With PBE+D3(BJ), we obtain for CuAu-type Ga₀.₅In₀.₅As a volume of the conventional unit cell of 102.7 Å³ and a number of atoms in the cell of 4. With PBE, we obtain for alpha-molybdenum disilicide [I4/mmm] a volume of the conventional unit cell (Z = 2) of 81.48 Å³. With r2SCAN, we obtain for GeNa₂O₄Zn [I-42m] a volume of the conventional unit cell (16 atoms) of 208.2 Å³ and a volume per atom of 13.01 Å³. Calculations on Mg₂PtZr₆ [P-62m] with r2SCAN yield a volume of the conventional unit cell (9 atoms) of 197.8 Å³. With PET-MAD-S 1.6 (machine-learned potential), we obtain for AuClF₂Rb [C2/m] (remark: doubtful: it relaxed to a cell whose proportions differ from the given one's by over 8%) a volume of the conventional unit cell (20 atoms) of 478.7 Å³. Calculations on ordered Zr₀.₇₅Hf₀.₂₅O₂ [Pmmm] with r2SCAN yield a volume of the conventional unit cell (12 atoms) of 130.9 Å³ and a volume per atom of 10.91 Å³. Calculations on HfTiB4 [Pmmm] with LDA yield a volume of the conventional unit cell of 53.54 Å³ and a number of formula units Z of 1. With PBEsol, we obtain for BaMn2As2O [P4/mmm] a volume of the conventional unit cell (Z = 1) of 106.1 Å³ and a volume per atom of 17.68 Å³. Calculations on Cr₂In [I4/mmm] with r2SCAN+rVV10 yield a volume of the conventional unit cell of 85.30 Å³ and a number of formula units Z of 2. With PBE, we obtain for Co₂Fe₂TiY [Imm2] (remark: doubtful) a volume of the conventional unit cell (Z = 2) of 171.0 Å³ and a volume per atom of 14.25 Å³. Calculations on CoMnSi [Pnma] with LDA yield a volume of the conventional unit cell (Z = 4) of 130.4 Å³. With PET-OMAD-S (machine-learned potential), we obtain for C₂Hf₃N [I4/mmm] a volume of the conventional unit cell (12 atoms) of 143.4 Å³. With HSE06, we obtain for LaAu2ZnGa [F222] a volume of the conventional unit cell (Z = 4) of 425.2 Å³. Calculations on BRu₄SiTi₂ [P4/mmm] with r2SCAN yield a volume of the conventional unit cell (Z = 1) of 101.4 Å³. Calculations on Cd₄PdSr [Cmcm] with r2SCAN yield a volume of the conventional unit cell (Z = 4) of 577.2 Å³. With HSE06+D3, we obtain for C₈CdF₈N₈S₈Sn₇ [Cm] a volume of the conventional unit cell (80 atoms) of 1508 Å³. Calculations on C13H10O4 [P-1] with r2SCAN+rVV10 yield a volume of the conventional unit cell of 504.4 Å³ and a number of atoms in the cell of 54. Calculations on Al₂GeO₉Ti₂ [R-3c] with r2SCAN yield a volume of the conventional unit cell (hexagonal axes) of 779.5 Å³ and a number of atoms in the cell of 84. Calculations on ScPt2Pb [Cmcm] with HSE03 yield a volume of the conventional unit cell (Z = 4) of 312.4 Å³. Calculations on Ba₈NiPt₃ [R-3m] with r2SCAN+rVV10 yield a volume of the conventional unit cell (hexagonal axes) of 1577 Å³ and a number of atoms in the cell of 36. With GFN1-xTB (tight binding), we obtain for As₂Ga₄NP [P3m1] a volume of the conventional unit cell (8 atoms) of 167.0 Å³. Calculations on S₅SeTiZr₂ [Cm] with rev-vdW-DF2 yield a volume of the conventional unit cell (18 atoms) of 390.9 Å³. With r2SCAN, we obtain for tetragonal lutetium pyrogermanate a volume of the conventional unit cell (Z = 4) of 553.4 Å³. With PET-OMAD-S (machine-learned potential), we obtain for CdHgSe2 [R3m] a volume of the conventional unit cell (hexagonal axes, 24 atoms) of 683.4 Å³.